Computed values

BaPb15Se16 in Im-3m
functional: r2SCAN+rVV10
volume of the unit cell: 1881 Å³
number of atoms in the cell: 64
volume per atom: 29.39 Å³

K2V9O19 in C2/m
functional: PBE+U
unit cell volume (Z = 2): 730.8 Å³
volume per atom: 12.18 Å³